{"compound": "cubic Li-Pb compound Li₃Pb", "space_group": "Fm-3m", "method": "r²SCAN", "density ρ [g/cm3]": 5.12, "signed distance to the hull of all other phases (positive above) [meV per atom]": 1, "cohesive energy of the solid [eV atom⁻¹]": 2.27, "DOS at the Fermi level [per eV per atom]": 0.31, "experimental value": "density 5.06 g/cm³ (β-Li3Bi type, X-ray density, X-ray diffraction)"}
{"compound": "tetragonal CsFe₂(PO₄)₂", "space_group": "I-42m", "method": "r²SCAN", "density ρ [g/cm3]": 2.80, "signed distance to the hull of all other phases (positive above) [meV per atom]": 29, "cohesive energy of the solid [eV atom⁻¹]": 5.18}
{"compound": "CNOF5", "space_group": "P1", "method": "rev-vdW-DF2", "density ρ [g/cm3]": 1.93, "signed distance to the hull of all other phases (positive above) [meV per atom]": 12}
{"compound": "CsCl-type PbS", "method": "r²SCAN", "density ρ [g/cm3]": 8.26, "signed distance to the hull of all other phases (positive above) [meV per atom]": 265, "cohesive energy of the solid [eV atom⁻¹]": 3.29, "DOS at the Fermi level [per eV per atom]": 0.18, "experimental value": "PbS (Fm-3m): cohesive energy 570 kJ/mol (heats of formation); PbS (phase not stated): density 7500 kg/m³ (cubic)"}
{"compound": "C15 HfFe2", "space_group": "Fd-3m", "method": "r²SCAN", "density ρ [g/cm3]": 11.09, "cohesive energy of the solid [eV atom⁻¹]": 5.49, "DOS at the Fermi level [per eV per atom]": 0.469}
{"compound": "hexagonal BiAuTe₂ (bismuth gold telluride)", "space_group": "P6₃/mmc", "method": "r2SCAN+rVV10", "density ρ [g/cm3]": 7.17, "cohesive energy of the solid [eV atom⁻¹]": 2.83}
{"compound": "tetragonal K₂MgCl₄ (potassium magnesium chloride)", "space_group": "I4/mmm", "method": "r²SCAN", "density ρ [g/cm3]": 2.13, "signed distance to the hull of all other phases (positive above) [meV per atom]": 10, "cohesive energy of the solid [eV atom⁻¹]": 3.45}
{"compound": "antifluorite K₂O", "method": "r²SCAN", "density ρ [g/cm3]": 2.43, "signed distance to the hull of all other phases (positive above) [meV per atom]": -194, "cohesive energy of the solid [eV atom⁻¹]": 2.68, "experimental value": "density 2.32 g/cm³ (CaF2 type), cohesive energy 2.72 eV per atom (heats of formation)"}
{"compound": "wolframite-type FeWO₄", "method": "PBE", "density ρ [g/cm3]": 7.48, "signed distance to the hull of all other phases (positive above) [meV per atom]": 45, "cohesive energy of the solid [eV atom⁻¹]": 6.07, "experimental value": "density 7.51 g/cm³ (ferberite)"}
{"compound": "monoclinic HfCl₂F₂", "space_group": "P2/c", "method": "rev-vdW-DF2", "density ρ [g/cm3]": 4.13, "signed distance to the hull of all other phases (positive above) [meV per atom]": 70}
{"compound": "trigonal Ba-Cd-In compound Ba₃CdIn₂", "space_group": "P-3m1", "method": "r²SCAN", "density ρ [g/cm3]": 5.42, "signed distance to the hull of all other phases (positive above) [meV per atom]": 32, "cohesive energy of the solid [eV atom⁻¹]": 2.47, "DOS at the Fermi level [per eV per atom]": 0.69}
{"compound": "YCu3Co4O12", "space_group": "Im-3", "method": "r²SCAN", "density ρ [g/cm3]": 6.62, "signed distance to the hull of all other phases (positive above) [meV per atom]": -8, "cohesive energy of the solid [eV atom⁻¹]": 4.86}
{"compound": "Sr5Ag2O8", "space_group": "I4/mmm", "method": "r²SCAN", "density ρ [g/cm3]": 5.78, "signed distance to the hull of all other phases (positive above) [meV per atom]": -12, "cohesive energy of the solid [eV atom⁻¹]": 4.62}
{"compound": "orthorhombic BaSrTa₂O₇ (barium strontium tantalum oxide)", "space_group": "Immm", "method": "r²SCAN", "density ρ [g/cm3]": 7.31, "signed distance to the hull of all other phases (positive above) [meV per atom]": -12, "cohesive energy of the solid [eV atom⁻¹]": 6.93}
{"compound": "orthorhombic Zn₂NF", "space_group": "Pna2₁", "method": "r2SCAN+rVV10", "density ρ [g/cm3]": 5.21, "signed distance to the hull of all other phases (positive above) [meV per atom]": 14, "cohesive energy of the solid [eV atom⁻¹]": 3.27}
{"compound": "W2CoB2", "space_group": "Immm", "method": "r²SCAN", "density ρ [g/cm3]": 14.65, "signed distance to the hull of all other phases (positive above) [meV per atom]": -17, "cohesive energy of the solid [eV atom⁻¹]": 7.03, "DOS at the Fermi level [per eV per atom]": 0.47}
{"compound": "rhombohedral InGeTe₃", "space_group": "R-3", "method": "r²SCAN", "density ρ [g/cm3]": 5.66, "signed distance to the hull of all other phases (positive above) [meV per atom]": -34, "cohesive energy of the solid [eV atom⁻¹]": 2.90}
{"compound": "MgP", "space_group": "Fm-3m", "method": "PBEsol", "density ρ [g/cm3]": 2.48, "DOS at the Fermi level [per eV per atom]": 0.72}
{"compound": "hexagonal NaHg₂O₂Br", "space_group": "P6₂22", "method": "r²SCAN", "density ρ [g/cm3]": 7.23, "signed distance to the hull of all other phases (positive above) [meV per atom]": -38, "cohesive energy of the solid [eV atom⁻¹]": 2.41}
{"compound": "ThCr2Si2-type BaNi₂As₂", "method": "PBEsol", "density ρ [g/cm3]": 6.97, "DOS at the Fermi level [per eV per atom]": 0.75}
{"compound": "orthorhombic Li₂Ge₂O₅", "space_group": "Ccc2", "method": "r²SCAN", "density ρ [g/cm3]": 3.52, "signed distance to the hull of all other phases (positive above) [meV per atom]": 26, "cohesive energy of the solid [eV atom⁻¹]": 4.79}
{"compound": "I2O5", "space_group": "Fdd2", "method": "r2SCAN+D4", "density ρ [g/cm3]": 4.90, "signed distance to the hull of all other phases (positive above) [meV per atom]": 19, "experimental value": "I2O5 (P21/c): density 4.98 g/cm³ (298 K)"}
{"compound": "ZnMnSn2O6", "space_group": "R3", "method": "r2SCAN+U", "density ρ [g/cm3]": 6.41, "signed distance to the hull of all other phases (positive above) [meV per atom]": 33}
{"compound": "BaLu(BO3)(CO3)", "space_group": "P21/m", "method": "PBE", "density ρ [g/cm3]": 5.45, "signed distance to the hull of all other phases (positive above) [meV per atom]": 21, "cohesive energy of the solid [eV atom⁻¹]": 6.54}